When NbRh5Pt6 in Immm is calculated with r²SCAN, the interband ε2 (0.5 eV) is 216, the interband ε2 (0.75 eV) is 120, the interband ε2 (1 eV) is 74, the interband ε2 (1.25 eV) is 56, the interband ε2 (1.5 eV) is 44 and the interband ε2 (2 eV) is 32.

When CaYAl6 in Pmm2 is calculated with r²SCAN, the interband ε2 (3 eV) is 17 and the interband ε2 (5 eV) is 5.4.

We ran r²SCAN on CaPtIn4 in Cmcm and found that its interband ε2 (0.5 eV) is 76, its interband ε2 (0.75 eV) is 48, its interband ε2 (1 eV) is 32, its interband ε2 (1.25 eV) is 29, its interband ε2 (1.5 eV) is 31 and its interband ε2 (2 eV) is 24.

When Nb6MnSn in Pm-3 is calculated with r²SCAN, the interband ε2 (3 eV) is 16 and the interband ε2 (5 eV) is 10.

When Cu7GaAl4 in P-1 is calculated with r²SCAN, the interband ε2 (0.5 eV) is 97, the interband ε2 (0.75 eV) is 46, the interband ε2 (1 eV) is 22, the interband ε2 (1.25 eV) is 17, the interband ε2 (1.5 eV) is 21 and the interband ε2 (2 eV) is 27.

We ran r²SCAN on LuRuH4 in Ama2 and found that its interband ε2 (3 eV) is 8.3 and its interband ε2 (5 eV) is 5.3.

When SrCa2 in P-3m1 is calculated with r²SCAN, the interband ε2 (3 eV) is 1.9 and the interband ε2 (5 eV) is 2.3.

When SrScAu in P4/nmm is calculated with r²SCAN, the interband ε2 (3 eV) is 6.3 and the interband ε2 (5 eV) is 5.9.

When Sc2MnAl in P4/mmm is calculated with r²SCAN, the interband ε2 (3 eV) is 12 and the interband ε2 (5 eV) is 8.0.

We ran r²SCAN on LaZn2 in P63/mmc and found that its interband ε2 (3 eV) is 7.9 and its interband ε2 (5 eV) is 8.6.

We ran r²SCAN on LaRhSbO in P4/nmm and found that its interband ε2 (3 eV) is 12 and its interband ε2 (5 eV) is 7.9.

When Hf2NiPdCu2Al2 in P-4m2 is calculated with r²SCAN, the interband ε2 (3 eV) is 13 and the interband ε2 (5 eV) is 12.

When TaAl7 in Fm-3m is calculated with r²SCAN, the interband ε2 (3 eV) is 19 and the interband ε2 (5 eV) is 8.3.

We ran r²SCAN on AgGa6Al in P-1 and found that its interband ε2 (3 eV) is 11 and its interband ε2 (5 eV) is 2.9.

We ran r²SCAN on Ba3Ir2O7 in I4/mmm and found that its interband ε2 (0.5 eV) is 5.8, its interband ε2 (0.75 eV) is 5.3, its interband ε2 (1 eV) is 0.15, its interband ε2 (1.25 eV) is 0.30, its interband ε2 (1.5 eV) is 0.39 and its interband ε2 (2 eV) is 0.52.

We ran r²SCAN on Y5P4Te in Immm and found that its interband ε2 (3 eV) is 9.2 and its interband ε2 (5 eV) is 9.1.

When La8Sb3AsTe4 in R-3m is calculated with r2SCAN+rVV10, the interband ε2 (0.5 eV) is 6.4, the interband ε2 (0.75 eV) is 2.3, the interband ε2 (1 eV) is 0.99, the interband ε2 (1.25 eV) is 0.60, the interband ε2 (1.5 eV) is 0.94 and the interband ε2 (2 eV) is 4.5.

We ran r²SCAN on Ti3Ir2Ge3 in P-62m and found that its interband ε2 (3 eV) is 22 and its interband ε2 (5 eV) is 12.

We ran r²SCAN on Zr6CO in R32 and found that its interband ε2 (3 eV) is 12 and its interband ε2 (5 eV) is 8.4.

When Nb3V8Sn in P3m1 is calculated with r²SCAN, the interband ε2 (0.5 eV) is 116, the interband ε2 (0.75 eV) is 66, the interband ε2 (1 eV) is 53, the interband ε2 (1.25 eV) is 46, the interband ε2 (1.5 eV) is 36 and the interband ε2 (2 eV) is 29.

When YCu5Au7 in Imm2 is calculated with r²SCAN, the interband ε2 (0.5 eV) is 126, the interband ε2 (0.75 eV) is 90, the interband ε2 (1 eV) is 50, the interband ε2 (1.25 eV) is 27, the interband ε2 (1.5 eV) is 18 and the interband ε2 (2 eV) is 11.

We ran r²SCAN on TaNiRuIr in Pmmm and found that its interband ε2 (3 eV) is 28 and its interband ε2 (5 eV) is 12.

When BaIn4Ga3 in P4/mmm is calculated with r²SCAN, the interband ε2 (0.5 eV) is 108, the interband ε2 (0.75 eV) is 50, the interband ε2 (1 eV) is 31, the interband ε2 (1.25 eV) is 28, the interband ε2 (1.5 eV) is 24 and the interband ε2 (2 eV) is 27.

When BaPdSnGe2 in I4mm is calculated with r²SCAN, the interband ε2 (0.5 eV) is 56, the interband ε2 (0.75 eV) is 23, the interband ε2 (1 eV) is 23, the interband ε2 (1.25 eV) is 18, the interband ε2 (1.5 eV) is 16 and the interband ε2 (2 eV) is 15.